{"formula": "MgS₂(112̄0) slab", "sg": "#166", "case": "3.9 Å film", "xc": "DFT-HSE06", "surface ionization potential [eV]": 6.31}
{"formula": "BaCCl(001) slab", "sg": "#12", "xc": "vdW-DF-cx", "surface ionization potential [eV]": 6.23}
{"formula": "CaBe2As2", "sg": "P-3m1", "case": "(11-20) surface, 7.6 Å film", "xc": "optB86b-vdW", "surface ionization potential [eV]": 4.23}
{"formula": "ordered GaP₀.₅As₀.₅(112̄0) slab", "sg": "#156", "case": "7.8 Å film", "xc": "DFT (LDA)", "surface ionization potential [eV]": 5.49}
{"formula": "In2Ga2AlP5", "sg": "R3m", "case": "(11-20) surface, 8.0 Å film", "xc": "DFT (LDA)", "surface ionization potential [eV]": 5.58}
{"formula": "Ga₄N₃Cl₃", "case": "freestanding sheet, +2% uniaxial strain along a shortest lattice vector, other dimensions held", "xc": "HSE06@PBE", "remark": "doubtful", "ionization potential [eV]": 7.53}
{"formula": "ordered In₀.₅Ga₀.₅Se", "case": "Zn substitutional on In (Zn_In) in a sheet, 1 in 8", "xc": "DFT-r2SCAN", "remark": "doubtful", "ionization potential [eV]": 5.46}
{"formula": "magnesium antimonate (MgSb₂O₆)", "sg": "#136", "case": "(100) surface, 7.1 Å film", "xc": "PBE0@PBE", "surface ionization potential [eV]": 9.89}
{"formula": "Zr3Cl2F4", "case": "sheet", "xc": "DFT-PBEsol", "ionization potential [eV]": 4.18}
{"formula": "WMoS4", "case": "sheet, +0.75% biaxial strain in its plane", "xc": "DFT-PBEsol", "ionization potential [eV]": 5.90}
{"formula": "niobium pentoxide (Nb₂O₅)", "sg": "#59", "case": "(010) surface, 6.4 Å film", "xc": "HSE06@PBE", "surface ionization potential [eV]": 6.96, "experiment": "Nb2O5 (phase not stated): surface ionisation energy = 7.79 eV"}
{"formula": "K4NaCl5", "sg": "I4/m", "case": "(001) surface, 6.1 Å film", "xc": "DFT-PBEsol", "surface ionization potential [eV]": 6.27}
{"formula": "Li₄BaN₂(110) slab", "sg": "#141", "case": "6.8 Å film", "xc": "DFT-PBEsol", "surface ionization potential [eV]": 1.94}
{"formula": "thallium iodide (TlI)", "case": "freestanding sheet", "xc": "rev-vdW-DF2", "ionization potential [eV]": 5.36}
{"formula": "Pb₃Bi₅SbTe₁₂", "case": "freestanding sheet", "xc": "DFT-PBEsol", "ionization potential [eV]": 5.33}
{"formula": "rock-salt SnTe", "sg": "Fm-3m", "case": "(001) surface, 19.2 Å film", "xc": "HSEsol", "remark": "doubtful: the step to a band edge, which was taken from another method's bands, may not hold here", "surface ionization potential [eV]": 4.51}
{"formula": "Hf₂ZrSeS₅", "case": "freestanding sheet", "xc": "DFT-PBEsol", "ionization potential [eV]": 6.15}
{"formula": "tantalum pentoxide (Ta₂O₅)", "sg": "#65", "case": "(110) surface, 11.1 Å film", "xc": "DFT-PBE", "surface ionization potential [eV]": 6.50}
{"formula": "In₂Ga₂Se₃Te", "sg": "#6", "case": "freestanding sheet, 1 layer", "xc": "r²SCAN+rVV10", "remark": "doubtful", "surface ionization potential [eV]": 5.56}
{"formula": "bismuth oxyselenide (Bi₂O₂Se)", "sg": "#139", "case": "(101) surface, 7.4 Å film", "xc": "DFT-PBEsol", "surface ionization potential [eV]": 4.76, "experiment": "Bi2O2Se (I4/mmm): surface ionisation energy = 5.1 eV (n-type, valence band level)"}
{"formula": "Cd₂AsBr", "case": "freestanding sheet", "xc": "rSCAN", "remark": "doubtful", "ionization potential [eV]": 4.55}
{"formula": "Bi3SbTe6", "sg": "Pm", "case": "sheet, 1 layer", "xc": "DFT (LDA)", "surface ionization potential [eV]": 5.45}
{"formula": "t-hafnium oxide(100) slab", "case": "5.4 Å film", "xc": "HSE06@PBE", "surface ionization potential [eV]": 6.01}
{"formula": "ordered In₀.₆Al₀.₄P(112̄0) slab", "sg": "#160", "case": "8.2 Å film", "xc": "DFT-PBEsol", "surface ionization potential [eV]": 5.49}
{"formula": "SrCuSb(112̄0) slab", "sg": "#194", "case": "4.5 Å film", "xc": "DFT-PBE", "surface ionization potential [eV]": 3.83}
{"formula": "zincblende zinc selenide(110) slab", "case": "17.9 Å film", "xc": "DFT-PBEsol", "surface ionization potential [eV]": 5.65, "experiment": "surface ionisation energy = 6.82 eV ((110) face, photothreshold)"}
{"formula": "ordered Ge₀.₅Si₀.₅O₂(001) slab", "sg": "#5", "case": "19.0 Å film", "xc": "DFT-PBEsol", "surface ionization potential [eV]": 8.28}
{"formula": "InGaSSe", "case": "sheet, two layers, parallel, Se over a hollow", "xc": "r²SCAN+D3(BJ)", "remark": "doubtful", "ionization potential [eV]": 6.44}
{"formula": "O3-sodium cobalt oxide(112̄0) slab", "sg": "#166", "case": "5.8 Å film", "xc": "r²SCAN+rVV10", "surface ionization potential [eV]": 3.69}
{"formula": "Cd₃Br₄Cl₂", "sg": "#2", "case": "freestanding sheet, 2 layers", "xc": "PBEsol+D3", "surface ionization potential [eV]": 7.32}
{"formula": "ordered Mg₀.₇₅Zn₀.₂₅O(112̄0) slab", "sg": "#166", "case": "7.5 Å film", "xc": "vdW-DF-C09", "surface ionization potential [eV]": 4.39}
{"formula": "zinc silicon nitride (ZnSiN₂)", "sg": "#160", "case": "(112̄0) surface, 6.1 Å film", "xc": "DFT-PBEsol", "surface ionization potential [eV]": 5.70}